First-principles data

tetragonal YFe$_{4}$Ge$_{2}$ (P4$_{2}$/mnm, no. 136) by r²SCAN => plasma frequency 3.41 eV, rms Fermi velocity 3.66 ×10⁵ m/s, resistivity times mean free path 18.3 ×10⁻¹⁶ Ω m², lowest plasma frequency 3.11 eV, highest plasma frequency 3.94 eV, resistivity times mean free path along best axis 15.0 ×10⁻¹⁶ Ω m²
monoclinic Tl$_{2}$TiCl$_{2}$Br$_{4}$ (C2/m, no. 12), (001) face, thickness t = 11.7 Å by HSE06 => mean distance to the nearest neighbour 2.635 Å, distance between the film's outermost nuclei 8.993 Å, shortest distance between two atoms 2.280 Å